First-principles data

Task: estimate the PET-OMat-S (machine-learned potential) result for InCu3AuAg [P-3m1, #164] (ordering with P-3m1 symmetry, 100% of pairs unlike).
Answer: K_0 111 GPa

Q: What does r²SCAN give for NbP2S8 [P-4n2, #118]?
A: The K_0 is 15 GPa.

Task: estimate the r²SCAN result for SnCoFeHf [F-43m, #216].
Answer: K_0 149 GPa

Task: estimate the r²SCAN result for MgNi [Pm-3m].
Answer: K_0 97 GPa

Q: What does PET-MAD-S 1.6 (machine-learned potential) give for AgCsSe [P4/nmm, #129]?
A: The K_0 is 23 GPa.

Task: estimate the r²SCAN+U result for Cs2TlMoF6 [Fm-3m].
Answer: K_0 39 GPa

Q: What does r²SCAN give for Cu2Mn4BaKAs5 [I4mm, #107]?
A: The K_0 is 38 GPa.

Task: estimate the vdW-DF-cx result for uvarovite (Cr2Ca3Si3O12).
Answer: K_0 155 GPa
Experimentally, it has a bulk modulus of 162 GPa (uvarovite, powder, isothermal, static compression).

Task: estimate the SevenNet-0 (machine-learned potential) result for Sc6Mg2BO [Fm-3m, #225].
Answer: K_0 89 GPa

Task: estimate the r²SCAN result for PtFe7N2 [Fm-3m, #225].
Answer: K_0 210 GPa

Q: What does r²SCAN+rVV10 give for La6Co2Pd [P-31m]?
A: The K_0 is 19 GPa.

Q: What does r²SCAN give for Rh2La2Ca3 [C2/m, #12]?
A: The K_0 is 32 GPa.